First-principles data

r²SCAN+U run on Mg₂VO₃ in Immm finished: largest atomic moment = 2.18 μB, magnetisation = 0.00 T, lead of parallel spins over the best other order = -173 meV per magnetic atom